Computed values

amorphous Se67Ga24Sb9 by r2SCAN+rVV10 (remark: a learned potential made the glass; its conductivities tend to be high) => minimum thermal conductivity κ_min at 300 K from the Cahill model 0.32 W m-1 K-1, Cahill-Pohl minimum thermal conductivity at high temperature 0.33 W m-1 K-1, longitudinal sound speed cL 2.57 km/s, shear sound velocity 1.41 km/s
amorphous In2O3-SiO2 (38.7 mol% SiO2, balance In2O3) by r2SCAN+rVV10 (remark: a learned potential made the glass) => minimum thermal conductivity κ_min at 300 K from the Cahill model 0.90 W m-1 K-1, Cahill-Pohl minimum thermal conductivity at high temperature 1.0 W m-1 K-1, longitudinal sound speed cL 5.02 km/s, shear sound velocity 2.49 km/s
amorphous B0.38N0.38H0.24 (density 3.210 g/cm³) by r2SCAN+rVV10 (remark: a learned potential made the glass; the glass is under strong stress) => minimum thermal conductivity κ_min at 300 K from the Cahill model 2.0 W m-1 K-1, Cahill-Pohl minimum thermal conductivity at high temperature 6.2 W m-1 K-1, longitudinal sound speed cL 15.1 km/s, shear sound velocity 8.78 km/s
amorphous Si0.94Sr0.06OxNy (N/(N+O) = 0.67) by r2SCAN+rVV10 (remark: a learned potential made the glass) => minimum thermal conductivity κ_min at 300 K from the Cahill model 1.4 W m-1 K-1, Cahill-Pohl minimum thermal conductivity at high temperature 1.9 W m-1 K-1, longitudinal sound speed cL 8.21 km/s, shear sound velocity 4.76 km/s
amorphous In62Zn25Si13 oxide by r2SCAN+rVV10 (remark: a learned potential made the glass) => minimum thermal conductivity κ_min at 300 K from the Cahill model 0.90 W m-1 K-1, Cahill-Pohl minimum thermal conductivity at high temperature 1.0 W m-1 K-1, longitudinal sound speed cL 4.95 km/s, shear sound velocity 2.53 km/s
amorphous Ta2O5-SiO2-Al2O3 (37.4 mol% SiO2 and 6.5 mol% Al2O3, balance Ta2O5) by r2SCAN+rVV10 (remark: a learned potential made the glass) => minimum thermal conductivity κ_min at 300 K from the Cahill model 0.77 W m-1 K-1, Cahill-Pohl minimum thermal conductivity at high temperature 0.82 W m-1 K-1, longitudinal sound speed cL 4.03 km/s, shear sound velocity 2.33 km/s
amorphous In2O3-SiO2 (40 mol% SiO2, balance In2O3) by r2SCAN+rVV10 (remark: a learned potential made the glass) => minimum thermal conductivity κ_min at 300 K from the Cahill model 0.93 W m-1 K-1, Cahill-Pohl minimum thermal conductivity at high temperature 1.0 W m-1 K-1, longitudinal sound speed cL 5.16 km/s, shear sound velocity 2.59 km/s
amorphous In2O3-ZnO-ZrO2 (30.7 mol% In2O3 and 30.1 mol% ZrO2, balance ZnO) by r2SCAN+rVV10 (remark: a learned potential made the glass) => minimum thermal conductivity κ_min at 300 K from the Cahill model 0.91 W m-1 K-1, Cahill-Pohl minimum thermal conductivity at high temperature 1.0 W m-1 K-1, longitudinal sound speed cL 5.01 km/s, shear sound velocity 2.51 km/s
amorphous Si0.92H0.08 (density 2.207 g/cm³) by r2SCAN+rVV10 (remark: a learned potential made the glass) => minimum thermal conductivity κ_min at 300 K from the Cahill model 1.0 W m-1 K-1, Cahill-Pohl minimum thermal conductivity at high temperature 1.3 W m-1 K-1, longitudinal sound speed cL 7.50 km/s, shear sound velocity 4.40 km/s
amorphous Se52Te30In11Ag7 by r2SCAN+rVV10 (remark: a learned potential made the glass; its conductivities tend to be high) => minimum thermal conductivity κ_min at 300 K from the Cahill model 0.29 W m-1 K-1, Cahill-Pohl minimum thermal conductivity at high temperature 0.29 W m-1 K-1, longitudinal sound speed cL 2.45 km/s, shear sound velocity 1.29 km/s
amorphous Se46Ge25Ga19Te10 by r2SCAN+rVV10 (remark: a learned potential made the glass; its conductivities tend to be high) => minimum thermal conductivity κ_min at 300 K from the Cahill model 0.36 W m-1 K-1, Cahill-Pohl minimum thermal conductivity at high temperature 0.36 W m-1 K-1, longitudinal sound speed cL 2.81 km/s, shear sound velocity 1.58 km/s
amorphous Hf50Si40Nb10 oxide by r2SCAN+rVV10 (remark: a learned potential made the glass) => minimum thermal conductivity κ_min at 300 K from the Cahill model 0.90 W m-1 K-1, Cahill-Pohl minimum thermal conductivity at high temperature 1.0 W m-1 K-1, longitudinal sound speed cL 4.82 km/s, shear sound velocity 2.62 km/s
amorphous Al65Zr24Si11 oxide by r2SCAN+rVV10 (remark: a learned potential made the glass) => minimum thermal conductivity κ_min at 300 K from the Cahill model 1.2 W m-1 K-1, Cahill-Pohl minimum thermal conductivity at high temperature 1.5 W m-1 K-1, longitudinal sound speed cL 6.92 km/s, shear sound velocity 3.65 km/s
amorphous ZnO-ZrO2-In2O3 (22.9 mol% ZrO2 and 4.2 mol% In2O3, balance ZnO) by r2SCAN+rVV10 (remark: a learned potential made the glass) => minimum thermal conductivity κ_min at 300 K from the Cahill model 0.95 W m-1 K-1, Cahill-Pohl minimum thermal conductivity at high temperature 1.1 W m-1 K-1, longitudinal sound speed cL 5.21 km/s, shear sound velocity 2.55 km/s
amorphous SiO2-SrO (26 mol% SrO, balance SiO2) by r2SCAN+rVV10 (remark: a learned potential made the glass) => minimum thermal conductivity κ_min at 300 K from the Cahill model 0.88 W m-1 K-1, Cahill-Pohl minimum thermal conductivity at high temperature 0.97 W m-1 K-1, longitudinal sound speed cL 4.83 km/s, shear sound velocity 2.79 km/s
amorphous Sn70In20Zn10 oxide by r2SCAN+rVV10 (remark: a learned potential made the glass) => minimum thermal conductivity κ_min at 300 K from the Cahill model 0.93 W m-1 K-1, Cahill-Pohl minimum thermal conductivity at high temperature 1.0 W m-1 K-1, longitudinal sound speed cL 5.01 km/s, shear sound velocity 2.60 km/s
amorphous In12Te71S11Se6 by r2SCAN+rVV10 (remark: a learned potential made the glass; the alloy has partly unmixed; its conductivities tend to be high) => minimum thermal conductivity κ_min at 300 K from the Cahill model 0.25 W m-1 K-1, Cahill-Pohl minimum thermal conductivity at high temperature 0.26 W m-1 K-1, longitudinal sound speed cL 2.32 km/s, shear sound velocity 1.24 km/s
amorphous B51C49 (density 1.772 g/cm³) by r2SCAN+rVV10 (remark: a learned potential made the glass) => minimum thermal conductivity κ_min at 300 K from the Cahill model 1.6 W m-1 K-1, Cahill-Pohl minimum thermal conductivity at high temperature 2.6 W m-1 K-1, longitudinal sound speed cL 10.7 km/s, shear sound velocity 6.15 km/s
amorphous Si74Al26 oxynitride with 37% N by r2SCAN+rVV10 (remark: a learned potential made the glass) => minimum thermal conductivity κ_min at 300 K from the Cahill model 1.4 W m-1 K-1, Cahill-Pohl minimum thermal conductivity at high temperature 1.8 W m-1 K-1, longitudinal sound speed cL 7.87 km/s, shear sound velocity 4.55 km/s
amorphous Se88P12 by r2SCAN+rVV10 (remark: a learned potential made the glass; its conductivities tend to be high) => minimum thermal conductivity κ_min at 300 K from the Cahill model 0.24 W m-1 K-1, Cahill-Pohl minimum thermal conductivity at high temperature 0.24 W m-1 K-1, longitudinal sound speed cL 2.07 km/s, shear sound velocity 1.09 km/s
amorphous Si51P26Y23 oxide by r2SCAN+rVV10 (remark: a learned potential made the glass) => minimum thermal conductivity κ_min at 300 K from the Cahill model 0.98 W m-1 K-1, Cahill-Pohl minimum thermal conductivity at high temperature 1.1 W m-1 K-1, longitudinal sound speed cL 5.48 km/s, shear sound velocity 3.05 km/s
amorphous Al2O3-TiO2 (44.9 mol% Al2O3, balance TiO2) by r2SCAN+rVV10 (remark: a learned potential made the glass) => minimum thermal conductivity κ_min at 300 K from the Cahill model 1.4 W m-1 K-1, Cahill-Pohl minimum thermal conductivity at high temperature 1.8 W m-1 K-1, longitudinal sound speed cL 7.69 km/s, shear sound velocity 4.05 km/s
amorphous SiO2-doped Al2O3 (19.8 mol% SiO2) by r2SCAN+rVV10 (remark: a learned potential made the glass) => minimum thermal conductivity κ_min at 300 K from the Cahill model 1.4 W m-1 K-1, Cahill-Pohl minimum thermal conductivity at high temperature 1.9 W m-1 K-1, longitudinal sound speed cL 7.94 km/s, shear sound velocity 4.35 km/s
amorphous Si0.39C0.61 (density 2.719 g/cm³) by r2SCAN+rVV10 (remark: a learned potential made the glass) => minimum thermal conductivity κ_min at 300 K from the Cahill model 1.6 W m-1 K-1, Cahill-Pohl minimum thermal conductivity at high temperature 2.6 W m-1 K-1, longitudinal sound speed cL 10.5 km/s, shear sound velocity 6.50 km/s
amorphous Al2O3-HfO2 (40 mol% HfO2, balance Al2O3) by r2SCAN+rVV10 (remark: a learned potential made the glass) => minimum thermal conductivity κ_min at 300 K from the Cahill model 1.2 W m-1 K-1, Cahill-Pohl minimum thermal conductivity at high temperature 1.5 W m-1 K-1, longitudinal sound speed cL 6.37 km/s, shear sound velocity 3.43 km/s
amorphous Sb59Te41 by r2SCAN+rVV10 (remark: a learned potential made the glass; its conductivities tend to be high) => minimum thermal conductivity κ_min at 300 K from the Cahill model 0.25 W m-1 K-1, Cahill-Pohl minimum thermal conductivity at high temperature 0.25 W m-1 K-1, longitudinal sound speed cL 2.29 km/s, shear sound velocity 1.24 km/s
amorphous Al0.62Si0.3Ba0.08OxNy (N/(N+O) = 0.34) by r2SCAN+rVV10 (remark: a learned potential made the glass) => minimum thermal conductivity κ_min at 300 K from the Cahill model 1.3 W m-1 K-1, Cahill-Pohl minimum thermal conductivity at high temperature 1.6 W m-1 K-1, longitudinal sound speed cL 7.22 km/s, shear sound velocity 4.12 km/s
amorphous SrO-doped SiO2 (8 mol% SrO) by r2SCAN+rVV10 (remark: a learned potential made the glass) => minimum thermal conductivity κ_min at 300 K from the Cahill model 0.98 W m-1 K-1, Cahill-Pohl minimum thermal conductivity at high temperature 1.1 W m-1 K-1, longitudinal sound speed cL 5.62 km/s, shear sound velocity 3.32 km/s
amorphous Si9Ge7Te62Se22 by r2SCAN+rVV10 (remark: a learned potential made the glass; its conductivities tend to be high) => minimum thermal conductivity κ_min at 300 K from the Cahill model 0.24 W m-1 K-1, Cahill-Pohl minimum thermal conductivity at high temperature 0.24 W m-1 K-1, longitudinal sound speed cL 2.16 km/s, shear sound velocity 1.19 km/s
amorphous Se66Ge22S7Te5 by r2SCAN+rVV10 (remark: a learned potential made the glass; its conductivities tend to be high) => minimum thermal conductivity κ_min at 300 K from the Cahill model 0.25 W m-1 K-1, Cahill-Pohl minimum thermal conductivity at high temperature 0.25 W m-1 K-1, longitudinal sound speed cL 2.16 km/s, shear sound velocity 1.17 km/s
amorphous Al0.54La0.46O1.5 by r2SCAN+rVV10 (remark: a learned potential made the glass) => minimum thermal conductivity κ_min at 300 K from the Cahill model 0.93 W m-1 K-1, Cahill-Pohl minimum thermal conductivity at high temperature 1.0 W m-1 K-1, longitudinal sound speed cL 5.34 km/s, shear sound velocity 2.78 km/s
amorphous Si52Al28P20 oxide by r2SCAN+rVV10 (remark: a learned potential made the glass) => minimum thermal conductivity κ_min at 300 K from the Cahill model 1.0 W m-1 K-1, Cahill-Pohl minimum thermal conductivity at high temperature 1.2 W m-1 K-1, longitudinal sound speed cL 5.72 km/s, shear sound velocity 3.38 km/s